Rb5PdPoO2 (space group P4/mmm, no. 123) was studied in r2SCAN+rVV10, where its cell volume equals 301.1 Å³ and its number of atoms in the cell equals 9.